First-principles data

| formula | symmetry | system | functional | remark | result |
|---|---|---|---|---|---|
| monoclinic Rh-Sn compound Rh2Sn5 | C2/c, monoclinic | 119Sn Mössbauer spectrum | r2SCAN meta-GGA | - | mean isomer shift δ with respect to CaSnO3 or SnO2 2.11 mm/s |
| tetragonal Na2AgPSe4 | I-4, tetragonal | - | r²SCAN+rVV10 | - | formation energy -0.6 eV/atom |
| orthorhombic CdAsP | I2_12_12_1, orthorhombic | point defect O_{P}, at the chemical potential limit most favorable to the defect | r²SCAN with HSE06 band edges | further charges may be stable | defect formation enthalpy with the Fermi energy at midgap 2.12 eV |
| orthorhombic Ca-Ni-In compound Ca2NiIn3 | Pmm2, orthorhombic | - | r2SCAN meta-GGA | - | ε″ (interband, 3 eV) 8.5; ε″ (interband, 5 eV) 5.2 |
| rhombohedral potassium sodium manganese chloride K3Na3MnCl8 | R-3m, rhombohedral | - | r²SCAN + SOC | - | spin-only magnetisation 0.15 T |
| tetragonal HgBeC4N4S4 | I-4, tetragonal | - | DFT (PBEsol) | - | bulk modulus B 7 GPa |
| triclinic strontium nickel iridium oxide Sr2NiIrO6 | P1, triclinic | - | r²SCAN+U | - | 3d-projected electron count per Ni site in the occupied bands 8.1; centre of gravity of the occupied Ni 3d states with respect to the top of the valence band -3.17 eV; 5d-projected electron count per Ir site in the occupied bands 6.0; centre of gravity of the occupied Ir 5d states with respect to the top of the valence band -5.08 eV; 2p-projected electron count per O site in the occupied bands 5.1; centre of gravity of the occupied O 2p states with respect to the top of the valence band -2.83 eV |
| rhombohedral Y6SbO12 | R-3, rhombohedral | - | r2SCAN meta-GGA | - | one-dimensional r.m.s. amplitude of vibration of yttrium atoms at 298 K 0.073 Å; one-dimensional r.m.s. amplitude of vibration of antimony atoms at 298 K 0.057 Å; one-dimensional r.m.s. amplitude of vibration of oxygen atoms at 298 K 0.081 Å |
| ScNi2Ge3 | I4/mmm | - | r2SCAN meta-GGA | - | V/N 15 Å^3/atom |
| orthorhombic La-Pd-In compound LaPd2In | Pmma, orthorhombic | - | r2SCAN meta-GGA | - | λ_dip (reflectance) 460 nm; reflectance at the local minimum of the reflection spectrum 45 % |
| triclinic C17H12ClNO | P-1, triclinic | - | r²SCAN+rVV10 | - | electric field gradient (EFG) V_zz at oxygen nuclei -15.1 ×10²¹ V/m²; EFG asymmetry (O) 0.32; magnitude of e²qQ/h at the O site 9.34 MHz; highest ν_NQR(O) 2.75 MHz; electric field gradient (EFG) V_zz at nitrogen nuclei -6.86 ×10²¹ V/m²; EFG asymmetry (N) 0.42 |
| NbNiIn | I4mm | - | r2SCAN meta-GGA | - | real part of the dielectric function at 633 nm 13; imaginary part of the dielectric constant at a wavelength of 633 nm 22 |